Simulation summary

- hexagonal Hf$_2$N$_2$Se (P6$_3$/mmc), hole carriers: r²SCAN with spin–orbit coupling (remark: The undoped crystal's own electrons and holes change the coefficient by 10 μV/K or more up to 10¹⁸ per cm³ at 900 K, and the second set's often at heavier doping and lower temperature too. Those values hang on the gap, and on giving electrons and holes the same relaxation time. r2SCAN usually makes a gap too narrow) Seebeck coefficient at 600 K (doping 1e+18 per cm³) 540 μV/K, Seebeck coefficient at 600 K (doping 1e+19 per cm³) 346 μV/K, Seebeck coefficient at 600 K (doping 1e+20 per cm³) 176 μV/K, Seebeck coefficient at 600 K (doping 1e+21 per cm³) 69 μV/K